compound; symmetry; case; method; remark; ω_max(Γ) [cm^-1]
TiFeIr6; P-6m2, No. 187; -; DFT-PBEsol; "not the ground state; without LO-TO splitting"; 270
Ba3SrNb2O9; P-3m1, No. 164; -4.5% isotropic strain within the (10-10) plane; SevenNet-0 (machine-learned potential); without LO-TO splitting; 821
ZnPd3; I4/mmm, No. 139; -; PET-OMat-S (machine-learned potential); without LO-TO splitting; 210
RbBeAs; P63/mmc, No. 194; -; PET-OMAD-S (machine-learned potential); without LO-TO splitting; 525